DFT results

hafnium zirconate (No. 7), Ta–Y defect pair (Ta_Hf–Y_Zr), an ordered alloy by DFT-r2SCAN (remark: some electrons of Ta_Hf–Y_Zr(-3) may be the host's own; some electrons of Ta_Hf–Y_Zr(-4) may be the host's own) → (−3/−4) CTL above the VBM 4.49 eV
monoclinic lanthanum diarsenide (No. 9), Te replacing As (Te_As), site 4a at 0.2 0.38 0.1 by r²SCAN with HSE06 band edges (remark: further charges may be stable) → (+1/0) CTL above the VBM 1.04 eV, (+1/0) CTL below the CBM 0.01 eV
triclinic cadmium pyroborate (No. 2), C replacing O (C_O), site 2i at 0.27 0.7 0.06 by r²SCAN with HSE06 band edges → (+2/+1) CTL above the VBM 1.15 eV, (+2/+1) CTL below the CBM 3.21 eV, (+1/0) CTL above the VBM 1.83 eV, (+1/0) CTL below the CBM 2.53 eV, (0/−1) CTL above the VBM 2.69 eV, (0/−1) CTL below the CBM 1.67 eV
Rb2AgAs3Se6 (P21/c), Sn on As's site, site 4e at 0.34 0.54 0.37 by DFT-HSE06 → (+1/0) CTL above the VBM 0.33 eV, (+1/0) CTL below the CBM 1.81 eV, (0/−1) CTL above the VBM 0.76 eV, (0/−1) CTL below the CBM 1.38 eV
tetragonal AgCd2GaSe4 (No. 121), missing Ga atom (v_Ga) by DFT-HSE06 (remark: further charges may be stable) → (+3/+2) CTL above the VBM 0.01 eV, (+3/+2) CTL below the CBM 1.43 eV, (+2/+1) CTL above the VBM 0.26 eV, (+2/+1) CTL below the CBM 1.19 eV, (+1/0) CTL above the VBM 0.41 eV, (+1/0) CTL below the CBM 1.03 eV
cubic In4AsP3 (No. 215), S replacing P (S_P) by DFT-HSE06 (remark: further charges may be stable) → (+1/0) CTL above the VBM 1.14 eV, (+1/0) CTL below the CBM 0.00 eV
h-BN (P63/mmc), Mg on B's site by DFT-r2SCAN → (+1/0) CTL above the VBM 0.57 eV, (0/−1) CTL above the VBM 1.53 eV
alpha-quartz SiO2 (P3221), Mg on Si's site next to interstitial Na by PBE0 → (0/−1) CTL above the VBM 2.59 eV
wurtzite cadmium(II) selenide, missing Se atom (v_Se) by r²SCAN+rVV10 with HSE06 band edges (remark: further charges may be stable) → (+2/0) CTL above the VBM 0.86 eV, (+2/0) CTL below the CBM 0.73 eV
hexagonal lanthanum sesquioxide (No. 164), Al–Sr defect pair (Al_La–Sr_La) by PBE0 (remark: the host may rearrange around Al_La–Sr_La(+1)) → (+1/0) CTL above the VBM 1.08 eV
glassy InGaZnO4, C interstitial (C_i), mean over sites by DFT-r2SCAN (remark: the same calculation in HSE06 failed its lab check; a learned potential made the glass; only 3 of 6 sites gave a value) → (−1/−2) CTL above the VBM 2.53 eV, (−2/−3) CTL above the VBM 2.86 eV, (0/−2) CTL above the VBM 2.59 eV
La3GaO6 (Cmc21), O vacancy, site 8b at 0.16 0.01 0.27 by DD-RSH-CAM (remark: further charges may be stable) → (+2/+1) CTL above the VBM 4.43 eV, (+2/+1) CTL below the CBM 2.32 eV, (+1/0) CTL above the VBM 5.49 eV, (+1/0) CTL below the CBM 1.25 eV
monoclinic LaBiO4 (No. 15), Mg replacing La (Mg_La) by DFT-HSE06 → (+3/+2) CTL above the VBM 1.10 eV, (+3/+2) CTL below the CBM 1.35 eV, (+2/+1) CTL above the VBM 1.15 eV, (+2/+1) CTL below the CBM 1.30 eV, (+1/−1) CTL above the VBM 1.26 eV, (+1/−1) CTL below the CBM 1.19 eV
orthorhombic copper zinc silicon selenide (No. 31), missing Cu atom (v_Cu) by DFT-HSE06 → (0/−1) CTL above the VBM 0.07 eV, (0/−1) CTL below the CBM 1.68 eV
orthorhombic Ca2ZnO3 (No. 36), N replacing O (N_O), site 4a at 0 0.37 0.05 by DFT-HSE06 → (+3/+2) CTL above the VBM 0.38 eV, (+3/+2) CTL below the CBM 3.69 eV, (+2/0) CTL above the VBM 1.51 eV, (+2/0) CTL below the CBM 2.56 eV, (0/−1) CTL above the VBM 2.16 eV, (0/−1) CTL below the CBM 1.91 eV
triclinic barium zinc diphosphate (No. 2), H interstitial (H_i) by r²SCAN with HSE06 band edges → (+1/−1) CTL above the VBM 4.43 eV, (+1/−1) CTL below the CBM 2.08 eV